DFT results

With LDA, we obtain for trigonal AlGa3AsSb3 in P3m1 (under uniaxial strain of -2% in the [11-20] direction) a volume of 26 Å³/atom.